DFT results

When LiZnGaS3 (space group Cm) is calculated with r2SCAN+rVV10, the conventional cell volume (24 atoms) is 468.2 Å³.
When B3 BeS is calculated with OFR2, the unit-cell volume (8 atoms) is 115.0 Å³.
We ran AM05 on cubic CdHfF6 (space group Fm-3m) and found that its volume of the unit cell (32 atoms) is 601.7 Å³.
When tetragonal ordered LiMg0.5Zn0.25Cd0.25As (space group I-42m) is calculated with PBEsol, the conventional cell volume is 454.2 Å³ and the number of atoms in the cell is 24.
We ran r²SCAN on tetragonal FeNi2Rh5 (space group I4/mmm) and found that its cell volume is 206.7 Å³ and its number of atoms in the cell is 16.
We ran r²SCAN on monoclinic Ca2Ir2Si (space group C2/c) and found that its volume of the unit cell (Z = 4) is 403.8 Å³ and its volume per atom is 20.19 Å³.
When tetragonal PbGeF4 (space group P4/nmm) is calculated with r2SCAN+rVV10, the conventional cell volume is 172.7 Å³ and the number of atoms in the cell is 12.
We ran r2SCAN+rVV10 on As2SeS2 (space group R-3m) and found that its cell volume V (hexagonal axes, Z = 3) is 319.5 Å³.
We ran PBEsol on tetragonal VTaO4 (space group I-4m2) and found that its conventional cell volume (12 atoms) is 144.8 Å³ and its volume per atom is 12.07 Å³.
We ran r²SCAN on trigonal MgHg2Zn5S8 (space group P3m1) and found that its unit cell volume is 342.9 Å³ and its number of formula units Z is 1.
When cubic Co4GaSe8 (space group F-43m) is calculated with r²SCAN, the cell volume (52 atoms) is 1015 Å³ and the volume per atom is 19.52 Å³.
We ran LDA on rhombohedral BaPdCuAl (space group R3m) and found that its conventional cell volume (hexagonal axes) is 269.9 Å³ and its number of atoms in the cell is 12.
When tetragonal SrU2Se4 (space group I-42d) is calculated with PBE, the cell volume (28 atoms) is 703.4 Å³.
We ran HSE06+D3 on monoclinic SnS2 (space group P21/c) and found that its unit cell volume is 352.2 Å³ and its number of atoms in the cell is 12.
When Ba3SrO2Br4 (space group Cm) is calculated with PBE, the conventional cell volume is 640.2 Å³ and the number of atoms in the cell is 20.
We ran TM on monoclinic LaTlInBiSe4 (space group P2/m) and found that its unit cell volume is 241.4 Å³, its number of atoms in the cell is 8 and its volume per atom is 30.17 Å³.